Calculations on Ag₂ZnIn₂S₅ in #8 with r2SCAN+rVV10 yield an energy of formation of -0.62 eV per atom.

With DFT (r2SCAN), we obtain for HfZrTi₂Ge₈ in #25 (2 + 2 superlattice) an energy of formation of -0.48 eV per atom.

Calculations on La₂IrCu₃Sn₄ in #115 with DFT (r2SCAN) yield an interband ε2 (0.5 eV) of 76, an interband ε2 (0.75 eV) of 39, an interband ε2 (1 eV) of 27, an interband ε2 (1.25 eV) of 24, an interband ε2 (1.5 eV) of 24 and an interband ε2 (2 eV) of 16.

Calculations on MnFeTi₂O₆ in #146 with hybrid DFT (HSE06) yield a theoretical band gap of 2.25 eV.